Ga<sub>4</sub>SnSb<sub>2</sub>Te [I-4]
functional: HSE06+D3
calculated band gap: 0.74 eV

Ti<sub>2</sub>Tc<sub>3</sub> [I4/mmm]
functional: DFT-r2SCAN
calculated band gap: 0.00 eV

CdHgGeSiP4 [I-4]
functional: r2SCAN+rVV10
calculated band gap: 1.26 eV

VRu3 [P63/mmc], (0001) surface, 4.2 Å film
functional: HISS
calculated band gap: 0.00 eV

LaTiSi<sub>3</sub> [P6<sub>3</sub>/mmc]
functional: DFT-HSE06
calculated band gap: 0.00 eV

ZnZrO3 [R-3c]
functional: DFT-HSE06
calculated band gap: 5.36 eV

Na2SnTeS4 [I-4]
functional: DFT-HSE06
calculated band gap: 2.60 eV

Sr<sub>3</sub>ScNb<sub>2</sub>O<sub>9</sub> [P-3m1]
functional: DFT-r2SCAN
calculated band gap: 0.00 eV

C<sub>6</sub>H<sub>4</sub>Br<sub>2</sub>O<sub>2</sub>Se [Pc], under an applied pressure of 1 GPa
functional: DD-r2SCANH
calculated band gap: 5.15 eV

magnesium carbodiimide (MgCN<sub>2</sub>) [Pnnm]
functional: DFT-HSE06
calculated band gap: 5.68 eV

D019 Fe<sub>3</sub>Ga [P6<sub>3</sub>/mmc]
functional: HISS
calculated band gap: 0.00 eV

Ba8Sr23ScO32 [P4/mmm]
functional: PBE0
calculated band gap: 0.00 eV

La<sub>2</sub>SnI<sub>8</sub> [C2/m]
functional: DFT-HSE06
calculated band gap: 2.42 eV

Ba<sub>3</sub>Ga<sub>2</sub>Al<sub>3</sub> [P6<sub>3</sub>/mmc]
functional: DFT-r2SCAN
calculated band gap: 0.00 eV

Ca<sub>2</sub>In<sub>2</sub>S<sub>5</sub> [P-3m1], +0.8% biaxial strain parallel to (0001)
functional: rVV10
calculated band gap: 0.41 eV

NaInB<sub>2</sub>N<sub>2</sub> [P6<sub>3</sub>/mmc]
functional: DFT-r2SCAN
calculated band gap: 0.00 eV

ZrTiBr<sub>4</sub> [Cm]
functional: DFT-HSE06
calculated band gap: 1.08 eV

SnGeSi2 [I-42d]
functional: DD-r2SCANH with spin-orbit coupling
calculated band gap: 0.94 eV

MgIn2P2 [P63/mmc]
functional: DFT-HSE06
calculated band gap: 0.00 eV

Mo<sub>3</sub>Mg [Pm-3n]
functional: DFT-r2SCAN
calculated band gap: 0.00 eV

low-temperature LiGaSi<sub>2</sub>O<sub>6</sub> clinopyroxene
functional: DFT-HSE06
calculated band gap: 6.58 eV

Li<sub>2</sub>TbSbSe<sub>4</sub> [P2/m]
functional: DFT-HSE06
remark: 4f levels left out
calculated band gap: 1.57 eV

Mg<sub>3</sub>In<sub>2</sub>Se<sub>6</sub> [R3]
functional: DFT-HSE06
calculated band gap: 2.00 eV

Mo<sub>5</sub>Ir<sub>4</sub>Ni [P4/mmm], (1 1 0) surface, 7.7 Å thick film
functional: DFT-HSE06
calculated band gap: 0.00 eV

Hf<sub>2</sub>NbC<sub>2</sub> [R-3m]
functional: DFT-r2SCAN
calculated band gap: 0.00 eV

K2AgGa3F12 [R-3m]
functional: DFT-r2SCAN
calculated band gap: 3.47 eV

AlInGa₂N₂As₂ [#6], +4.5% biaxial strain in the (001) plane, other dimensions held
functional: DFT-HSE06
calculated band gap: 0.30 eV

indium sulphide (In<sub>2</sub>S<sub>3</sub>) [I4<sub>1</sub>/amd]
functional: DFT-HSE06
calculated band gap: 1.90 eV
lab value: band gap = 2.1 eV

MgCd<sub>2</sub>Te<sub>3</sub> [Cc]
functional: HSE06 with spin-orbit coupling
calculated band gap: 1.86 eV

Pb<sub>2</sub>Cd<sub>2</sub>SSe<sub>3</sub> [Pm], +2.4% [001]/[010] shear strain
functional: DD-RSH-CAM
calculated band gap: 0.94 eV

BaSrCd<sub>2</sub> [R3m]
functional: DFT-PBEsol
calculated band gap: 0.00 eV

AgPt [P4/mmm], 1 + 1 superlattice
functional: DFT-HSE06
calculated band gap: 0.00 eV